Calculated properties

When intermetallic Y3Mg3AgGa2 [P-62m, hexagonal] is calculated with r²SCAN, the mean Y Bader volume is 18.3 Å^3, the mean Mg Bader volume is 8.5 Å^3, the mean Ag Bader volume is 45.4 Å^3 and the mean Ga Bader volume is 39.4 Å^3.

We ran r²SCAN on intermetallic ScNiZn [Pnma, orthorhombic] and found that its mean Sc Bader volume is 11.2 Å^3, its mean Ni Bader volume is 18.4 Å^3 and its mean Zn Bader volume is 16.2 Å^3.

When Mo2P3O11 [C2, monoclinic] is calculated with r2SCAN+U, the mean Mo Bader volume is 11.7 Å^3, the mean P Bader volume is 2.8 Å^3 and the mean O Bader volume is 15.6 Å^3.

We ran r²SCAN on Zr2Ni2SnSb [I-42d] and found that its mean Zr Bader volume is 15.1 Å^3, its mean Ni Bader volume is 16.3 Å^3, its mean Sn Bader volume is 24.9 Å^3 and its mean Sb Bader volume is 26.4 Å^3.

When Sb3TeS6 [P21/m, monoclinic] is calculated with r2SCAN+rVV10, the mean Sb Bader volume is 22.7 Å^3, the mean Te Bader volume is 27.3 Å^3 and the mean S Bader volume is 28.4 Å^3.

We ran r²SCAN on Li3AlB2O6 [P-1, triclinic] and found that its mean Li Bader volume is 3.0 Å^3, its mean Al Bader volume is 3.5 Å^3, its mean B Bader volume is 1.5 Å^3 and its mean O Bader volume is 16.4 Å^3.

When YZr3Ir2 [Pmc21] is calculated with r²SCAN, the mean Y Bader volume is 15.8 Å^3, the mean Zr Bader volume is 15.7 Å^3 and the mean Ir Bader volume is 32.7 Å^3.

We ran r2SCAN+U on CaNpZrO6 [P-31c] and found that its mean Ca Bader volume is 12.7 Å^3, its mean Np Bader volume is 14.2 Å^3, its mean Zr Bader volume is 10.4 Å^3 and its mean O Bader volume is 15.5 Å^3.

We ran r²SCAN on PtSc6As2Se3 [C2/m, monoclinic] and found that its mean Sc Bader volume is 11.1 Å^3, its mean Pt Bader volume is 31.6 Å^3, its mean As Bader volume is 29.6 Å^3 and its mean Se Bader volume is 29.7 Å^3.

When Ho2ZnS2O14Te2 [P-1, triclinic] is calculated with r²SCAN, the mean Ho Bader volume is 12.8 Å^3, the mean Zn Bader volume is 8.4 Å^3, the mean Te Bader volume is 18.9 Å^3, the mean S Bader volume is 3.5 Å^3 and the mean O Bader volume is 14.5 Å^3.

When Y8As3PTe4 [R-3m, rhombohedral] is calculated with r2SCAN+rVV10, the mean Y Bader volume is 16.2 Å^3, the mean As Bader volume is 33.8 Å^3, the mean P Bader volume is 32.1 Å^3 and the mean Te Bader volume is 39.8 Å^3.

We ran r²SCAN on TiTaC [P3m1] and found that its mean Ti Bader volume is 10.4 Å^3, its mean Ta Bader volume is 17.9 Å^3 and its mean C Bader volume is 12.0 Å^3.